With r2SCAN+U, we obtain for Sr4Fe3RuO12 in P4/mmm an E_f of -2.3 eV per atom.